Computed values

Task: estimate the PET-OMAD-S (machine-learned potential) result for Na4TiP2O9 (Cmme).
Answer: unit cell volume 835.1 Å³, number of formula units Z 4 and volume per atom 13.05 Å³